α-Cl$_3$NY$_2$ was studied in PBEsol, where its bulk modulus K equals 67 GPa.